DFT results

crystal	symmetry	theory	result
RbAu2PTe4	I222	DFT-PBEsol	unit-cell volume (16 atoms) 525.2 Å³
CaMg2Sb2	P-3m1	DFT (LDA)	unit-cell volume (5 atoms) 133.8 Å³; volume per atom 26.76 Å³
indium fluoride	R-3c	vdW-DF-cx	unit-cell volume (hexagonal axes, 24 atoms) 353.3 Å³; volume per atom 14.72 Å³
Ca2LaGeP	P4mm	LAK	unit-cell volume 168.9 Å³; number of atoms in the cell 5